Simulation summary

| Compound | Symmetry | System | Method | Remark | Result |
|---|---|---|---|---|---|
| Hf2ZrTaFe8 | P3m1 | - | r²SCAN | - | formation energy from the elements -0.18 eV per atom |
| SrCaZnP2 | Cmc21 | Ca vacancy (V_Ca) | HSE | further charges may be stable | (1−/2+) CTL above the VBM 0.05 eV; (1−/2+) CTL below the CBM 0.96 eV; (2−/1−) CTL above the VBM 0.09 eV; (2−/1−) CTL below the CBM 0.92 eV |
| K2ZnSb(SH)S3 | P-1 | Sb vacancy (V_Sb) | r²SCAN with HSE06 band edges | further charges may be stable | zero-phonon line for hole capture in charge state -3 2.04 eV; dFC (hole capture, initial charge state -3) 0.38 eV; mean phonon energy ħω for hole capture at q = -3 49 meV; lower bound on the Huang–Rhys factor S for hole capture in charge state -3 7.7; classical energy barrier for hole capture by multiphonon emission at charge -3 1.80 eV; emission peak energy for radiative hole capture in charge state -3 1.66 eV |
| NpOsPN | P4/nmm | - | r²SCAN | - | Np 6d partial density of states at the Fermi level per eV per Np atom 0.13; Np 5f partial density of states at the Fermi level per eV per Np atom 1.21; Os 5d partial density of states at the Fermi level per eV per Os atom 0.51; P 3p partial density of states at the Fermi level per eV per P atom 0.15; N 2p partial density of states at the Fermi level per eV per N atom 0.079 |